DFT results

Compound, Symmetry, Functional, Result
BaCaAs2, P-6m2, vdW-DF3-opt1, unit-cell volume 122.5 Å³; number of formula units Z 1
ScTi3N4, Cmmm, r²SCAN, unit-cell volume 158.1 Å³; number of atoms in the cell 16
BaPa2O6, P4/mmm, GGA-PBEsol, unit-cell volume (9 atoms) 160.8 Å³; volume per atom 17.87 Å³
CaLa2CoO6, R-3, GGA-PBEsol, unit-cell volume (hexagonal axes) 374.7 Å³; number of atoms in the cell 30
KIr2P2, I4/mmm, GGA-PBEsol, unit-cell volume 197.5 Å³; number of formula units Z 2; volume per atom 19.75 Å³
HfSnS4, P-3m1, PET-OMat-S+D3(BJ) (machine-learned potential), unit-cell volume 132.4 Å³; number of atoms in the cell 6; volume per atom 22.07 Å³
Al4PAs3, P3m1, r²SCAN, unit-cell volume 178.3 Å³; number of formula units Z 1
VAg2As2, C2/m, r2SCAN+rVV10, unit-cell volume (20 atoms) 343.2 Å³